NaCa2GdFe4Ti8O24 (Pmm2, orthorhombic) was studied in a learned potential, harmonic, at constant volume, without any electrons' part, on a structure that the potential relaxed and DFT didn't, where its harmonic heat capacity at 298 K by a learned potential equals 768 J/(mol K).
Within a learned potential, harmonic, at constant volume, on a structure that the potential relaxed and DFT didn't, Ba2Au17 (R-3m, rhombohedral) (element: Ba) is found to have a harmonic heat capacity at 298 K by a learned potential of 466 J/(mol K).
Within PET-MAD, harmonic, at constant volume, on a structure that the potential relaxed and DFT didn't, SrInAlO4 (Pnma) is found to have a harmonic heat capacity at 298 K by a learned potential of 132.3 J/(mol K).
Within PET-MAD, harmonic, at constant volume, on a structure that the potential relaxed and DFT didn't, Sr2MgAlN3 (P2_1/c, monoclinic) is found to have a harmonic heat capacity at 298 K by a learned potential of 137.2 J/(mol K).
Ti5Ge (P2_1/m, monoclinic) was studied in PET-OMat, harmonic, at constant volume, on a structure that the potential relaxed and DFT didn't, where its harmonic heat capacity at 298 K by a learned potential equals 140.4 J/(mol K).
Within a learned potential, harmonic, at constant volume, without any electrons' part, on a structure that the potential relaxed and DFT didn't, Nb3S2 (I4/mmm, tetragonal) is found to have a harmonic heat capacity at 298 K by a learned potential of 113.0 J/(mol K).
Ti5GaSb3 (P63/mcm) was studied in a learned potential, harmonic, at constant volume, without any electrons' part, on a structure that the potential relaxed and DFT didn't, where its harmonic heat capacity at 298 K by a learned potential equals 207.9 J/(mol K).
Mo3PN4 (Pnma, orthorhombic) was studied in PET-MAD, harmonic, at constant volume, on a structure that the potential relaxed and DFT didn't, where its harmonic heat capacity at 298 K by a learned potential equals 144.0 J/(mol K).
GaNbO2 (P-6m2) was studied in PET-MAD, harmonic, at constant volume, on a structure that the potential relaxed and DFT didn't, where its harmonic heat capacity at 298 K by a learned potential equals 78.0 J/(mol K).
Na2MgMnF6 (P21/c) was studied in a learned potential, harmonic, at constant volume, on a structure that the potential relaxed and DFT didn't, where its harmonic heat capacity at 298 K by a learned potential equals 215 J/(mol K).
Within a learned potential, harmonic, at constant volume, without any electrons' part, on a structure that the potential relaxed and DFT didn't, Ti2Rh6H (Fm-3m, cubic) is found to have a harmonic heat capacity at 298 K by a learned potential of 196.2 J/(mol K).
MgZnO2 (P4/nmm, tetragonal) was studied in a learned potential, harmonic, at constant volume, on a structure that the potential relaxed and DFT didn't, where its harmonic heat capacity at 298 K by a learned potential equals 78.0 J/(mol K).
Within PET-MAD, harmonic, at constant volume, on a structure that the potential relaxed and DFT didn't, ScGaHfO5 (P2/m, monoclinic) is found to have a harmonic heat capacity at 298 K by a learned potential of 150.4 J/(mol K).
Within PET-MAD, harmonic, at constant volume, on a structure that the potential relaxed and DFT didn't, AlSi (Pmma, orthorhombic) is found to have a harmonic heat capacity at 298 K by a learned potential of 42.6 J/(mol K).
Within PET-MAD, harmonic, at constant volume, on a structure that the potential relaxed and DFT didn't, Ta2O2N (P6_3/m, hexagonal) is found to have a harmonic heat capacity at 298 K by a learned potential of 93.5 J/(mol K).
Within a learned potential, harmonic, at constant volume, on a structure that the potential relaxed and DFT didn't, CsLaCdS3 (Cmcm, orthorhombic) is found to have a harmonic heat capacity at 298 K by a learned potential of 141.0 J/(mol K).
Within PET-MAD, harmonic, at constant volume, on a structure that the potential relaxed and DFT didn't, Pt4CuSb3 (P6_3/mmc, hexagonal) is found to have a harmonic heat capacity at 298 K by a learned potential of 193.6 J/(mol K).
RhSbTeO6 (P2_1, monoclinic) was studied in PET-MAD, harmonic, at constant volume, on a structure that the potential relaxed and DFT didn't, where its harmonic heat capacity at 298 K by a learned potential equals 167.4 J/(mol K).
Within a learned potential, harmonic, at constant volume, on a structure that the potential relaxed and DFT didn't, TaReB (Pmma) is found to have a harmonic heat capacity at 298 K by a learned potential of 62.1 J/(mol K).
NbNi3P3 (Amm2, orthorhombic) was studied in PET-MAD, harmonic, at constant volume, on a structure that the potential relaxed and DFT didn't, where its harmonic heat capacity at 298 K by a learned potential equals 154.7 J/(mol K).
Within a learned potential, harmonic, at constant volume, without any electrons' part, on a structure that the potential relaxed and DFT didn't, CdI2-type SiS2 (P-3m1, trigonal) is found to have a harmonic heat capacity at 298 K by a learned potential of 61.2 J/(mol K). Experimentally, SiS2 (Ibam) has a heat capacity of 77.5 J/(mol K) (298 K).
NiW2O7 (P-1) was studied in PET-OMat, harmonic, at constant volume, on a structure that the potential relaxed and DFT didn't, where its harmonic heat capacity at 298 K by a learned potential equals 185 J/(mol K).
Within a learned potential, harmonic, at constant volume, on a structure that the potential relaxed and DFT didn't, In2AsP (P-4m2, tetragonal) (element: In) is found to have a harmonic heat capacity at 298 K by a learned potential of 92.0 J/(mol K).
LaCr3 (I4/mmm, tetragonal) was studied in PET-OMat, harmonic, at constant volume, on a structure that the potential relaxed and DFT didn't, where its harmonic heat capacity at 298 K by a learned potential equals 91.2 J/(mol K).
Ta5Ge (P-3c1, trigonal) was studied in PET-MAD, harmonic, at constant volume, on a structure that the potential relaxed and DFT didn't, where its harmonic heat capacity at 298 K by a learned potential equals 144.0 J/(mol K).
Nb5B3 (Amm2, orthorhombic) was studied in a learned potential, harmonic, at constant volume, without any electrons' part, on a structure that the potential relaxed and DFT didn't, where its harmonic heat capacity at 298 K by a learned potential equals 158.4 J/(mol K).
Within PET-OMat, harmonic, at constant volume, on a structure that the potential relaxed and DFT didn't, Cr2SiOSe4 (R3m, rhombohedral) is found to have a harmonic heat capacity at 298 K by a learned potential of 173.6 J/(mol K).
BaZr5O11 (P2_1/c, monoclinic) was studied in a learned potential, harmonic, at constant volume, without any electrons' part, on a structure that the potential relaxed and DFT didn't, where its harmonic heat capacity at 298 K by a learned potential equals 326 J/(mol K).
Within PET-MAD, harmonic, at constant volume, on a structure that the potential relaxed and DFT didn't, LaRhB (Cmmm, orthorhombic) is found to have a harmonic heat capacity at 298 K by a learned potential of 63.0 J/(mol K).
AgBe2InTe4 (Pc, monoclinic) was studied in a learned potential, harmonic, at constant volume, on a structure that the potential relaxed and DFT didn't, where its harmonic heat capacity at 298 K by a learned potential equals 180.0 J/(mol K).
Within PET-MAD, harmonic, at constant volume, on a structure that the potential relaxed and DFT didn't, TiCu4As2P2 (R-3m, rhombohedral) is found to have a harmonic heat capacity at 298 K by a learned potential of 208.8 J/(mol K).
CuAlSn2O6 (C2/m, monoclinic) was studied in PET-MAD, harmonic, at constant volume, on a structure that the potential relaxed and DFT didn't, where its harmonic heat capacity at 298 K by a learned potential equals 183 J/(mol K).